Compound	Space group	Case	Functional	Result
CaMgGeO4	Pnma	-	r²SCAN	thermal pressure slope ∂P_th/∂T along a at 300 K 2.7 MPa/K; ∂P_b/∂T at constant strain at 300 K 3.0 MPa/K; temperature derivative of thermal pressure in the c direction at 300 K 2.9 MPa/K
CaCo2CP	Cmcm	-	r²SCAN	CIE L* 75; CIELAB a* 3; b* value -3; CIE 1976 a,b chroma 4
MgZn5O6	C2/m	neutral Mg on the Zn site (site 1 of 3), 36-atom cell, from the pure elements	SevenNet-l3i5 (machine-learned potential)	defect formation enthalpy ΔH_f -2.82 eV
AgAuSn4	P2/m	-	r²SCAN	DOS at E_F with SOC 0.44 per eV per atom
RbCuUSe3	Cmcm	-	r²SCAN+rVV10	abs(m_spin) on U (SOC) 1.88 μB; net spin moment with SOC 1.90 μB per formula unit
SrCa3O4	C2/m	-	r²SCAN	r2SCAN-calculated ε_inf 3.53
Pd3Au2In3	P6_3/mcm	-	r²SCAN	real dielectric function ε_1(633 nm) -9.5; optical dielectric constant (imaginary part, 633 nm) 10
Fm-3m Pd(110) on Pnma Ir3Si4(100)	-	-	r²SCAN+rVV10	ideal work of separation 4.92 J m-2; shortest nearest-neighbour distance across the interface 2.27 angstrom; interfacial contact potential 0.34 eV